Calculated properties

[DFT-HSE06] Sr2MgIr4Sb3 (space group C222, #21), platinum substitutional on iridium (site 1 of 3), site fraction 1/12: near-Fermi-level density of states (DOS, window half-width ≈ 0.4 eV) = 0.413 states/eV per atom
[DFT-r2SCAN] GdY3O6 (space group C2, #5): upper bound on the polarization switching barrier = 174 meV atom⁻¹, upper bound to the double-well depth of the polar distortion = 159 meV atom⁻¹, excess energy of the non-polar reference phase over the polar crystal = 159 meV atom⁻¹
[r²SCAN with HSE06 band edges] LaSn3 on ZnS(110) (remark: this method failed its lab check): n-type barrier height = 1.38 eV, p-type barrier height = 1.97 eV
[DFT-PBEsol] Zn4Se2STe (space group I-42m, #121): bulk modulus B_0 = 65 GPa
[r²SCAN+U] WO(PO4) (space group P212121): vibrational free energy at 50 K = 90 meV atom⁻¹, vibrational free energy at 100 K = 88 meV atom⁻¹, vibrational free energy at 200 K = 80 meV atom⁻¹, vibrational free energy at 298 K = 66 meV atom⁻¹, vibrational free energy at 600 K = -10 meV atom⁻¹, vibrational free energy at 1000 K = -163 meV atom⁻¹
[DFT-r2SCAN] MgPdF5 (space group Cm, #8): ρ = 3.81 g cm⁻³, cohesive energy E_c = 3.84 eV per atom
[DFT-r2SCAN] Ag4Al5 (space group P-1): optical dielectric constant (real part, 633 nm) = -28, imaginary part of the dielectric function at 633 nm = 23
[DFT-r2SCAN] Cs2Np2(PO4)F7 (space group P2_1/c, #14): E(VB) − E(VB−1) in the spin channel of the valence-band maximum = 0.00 eV, ΔE to VB top of opposite spin = 1.45 eV
[r²SCAN with spin–orbit coupling] La3TiP5 (space group P6_3/mcm, #193), hole-type charge carriers (remark: The undoped crystal's own electrons and holes change the coefficient by 10 μV/K or more up to 10²¹ per cm³ at 300 K, up to 10²¹ at 600 K and up to 10²¹ at 900 K, and the second set's often at heavier doping and lower temperature too. Those values hang on the overlap, and on giving electrons and holes the same relaxation time. r2SCAN can close a real gap. HSE06 gives these bands no gap): thermoelectric power (TEP) at 900 K with doping of 1e+18 per cubic centimetre = 25 μV/K, thermoelectric power (TEP) at 900 K with doping of 1e+19 per cubic centimetre = 25 μV/K, thermoelectric power (TEP) at 900 K with doping of 1e+20 per cubic centimetre = 24 μV/K, thermoelectric power (TEP) at 900 K with doping of 1e+21 per cubic centimetre = 18 μV/K
[r²SCAN+SOC] LaZn4 (space group Cmcm, #63), (100) face, 6.2 Å thick (remark: doubtful: it includes the strain energy of another functional's geometry): surface energy σ = 1.12 J/m²
[DFT-r2SCAN] TiCu8 (space group I4/mmm, #139) (remark: metallic, and in good metals electrons carry most of the heat): bulk modulus divided by modulus of rigidity = 3.34, longitudinal sound velocity v_L = 5.07 km s⁻¹, v_t = 2.34 km s⁻¹, average elastic wave velocity v_m = 2.64 km s⁻¹, Debye temp. = 343 K, minimum lattice contribution to the thermal conductivity = 1.0 W/mK
[r²SCAN+U] Ba8Y4CuW3O24 (space group I4/mmm, #139): energy above the convex hull = 19 meV atom⁻¹, ρ = 6.80 g cm⁻³